We ran DFT (r2SCAN) on a neutral Ga vacancy in GaPd$_{2}$La (space group Pna2$_{1}$) and found that its total magnetic moment change ΔM upon vacancy formation is 0.00 μB.
We ran r2SCAN+rVV10 on Amm2 BaTiO3(100) on F-43m ZnTe(100) and found that its d$_{min}$ (film–substrate) is 3.24 angstrom.